DFT results

Compound & Symmetry & Method & Result \\
\hline
ZnCuTlS$_2$ & No. 119 & r2SCAN & signed distance to the hull of all other phases (positive above) 65 meV per atom \\
TbNi2CuSi6 & Cmcm & r2SCAN & signed distance to the hull of all other phases (positive above) 61 meV per atom; Fermi-level density of states 0.20 per eV per atom \\
Li3Si & Cmmm & PBE & signed distance to the hull of all other phases (positive above) 40 meV per atom \\
Mn$_2$Mg$_2$Sr$_2$Ge$_3$ & No. 107 & r2SCAN & signed distance to the hull of all other phases (positive above) 40 meV per atom \\
MoO2S & Amm2 & r2SCAN+D4 & signed distance to the hull of all other phases (positive above) 287 meV per atom \\
TcVI$_6$ & No. 43 & r2SCAN+rVV10 & signed distance to the hull of all other phases (positive above) 24 meV per atom \\
KScSeS & R-3m & r2SCAN+rVV10 & signed distance to the hull of all other phases (positive above) 7 meV per atom; atomization energy per atom 4.69 eV/atom \\
Li3Pd4In4 & Pm & r2SCAN+rVV10 & signed distance to the hull of all other phases (positive above) 31 meV per atom; Fermi-level density of states 0.36 per eV per atom \\
LiBF$_4$ & No. 4 & r2SCAN & signed distance to the hull of all other phases (positive above) -79 meV per atom \\
Li$_2$Rb$_3$Cs$_2$F$_7$ & No. 139 & r2SCAN+rVV10 & signed distance to the hull of all other phases (positive above) 29 meV per atom \\
Cs2NiSnCl6 & Fm-3m & r2SCAN+rVV10 & signed distance to the hull of all other phases (positive above) 25 meV per atom \\
SbAsO$_3$ & No. 14 & PBE & signed distance to the hull of all other phases (positive above) -12 meV per atom \\
GaZnLi & No. 194 & r2SCAN & signed distance to the hull of all other phases (positive above) 29 meV per atom; Fermi-level density of states 0.23 per eV per atom \\
Y2Zr3O9 & P1 & r2SCAN & signed distance to the hull of all other phases (positive above) 41 meV per atom \\
MnCuK$_2$F$_6$ & No. 36 & r2SCAN+U & signed distance to the hull of all other phases (positive above) -1 meV per atom \\
Ba3Pb5S8 & R3m & r2SCAN+rVV10 & signed distance to the hull of all other phases (positive above) 15 meV per atom \\
KLiO & P4/nmm & r2SCAN & signed distance to the hull of all other phases (positive above) 18 meV per atom \\
BeCdSi$_2$O$_6$ & No. 21 & r2SCAN & signed distance to the hull of all other phases (positive above) 74 meV per atom \\
UBiTe & No. 139 & r2SCAN+rVV10 & signed distance to the hull of all other phases (positive above) 19 meV per atom; Fermi-level density of states 0.42 per eV per atom \\
W$_3$TiMgN$_6$ & No. 162 & r2SCAN & signed distance to the hull of all other phases (positive above) -29 meV per atom; Fermi-level density of states 0.13 per eV per atom \\
IrYI & No. 164 & r2SCAN+rVV10 & signed distance to the hull of all other phases (positive above) 8 meV per atom; Fermi-level density of states 0.35 per eV per atom \\
BeLu$_2$O$_4$ & No. 11 & r2SCAN & signed distance to the hull of all other phases (positive above) 56 meV per atom \\
Bi$_2$MgSr & No. 129 & r2SCAN & signed distance to the hull of all other phases (positive above) 17 meV per atom; Fermi-level density of states 0.24 per eV per atom \\
Cr$_2$NiS$_2$Cl$_4$ & No. 2 & r2SCAN+rVV10 & signed distance to the hull of all other phases (positive above) 62 meV per atom \\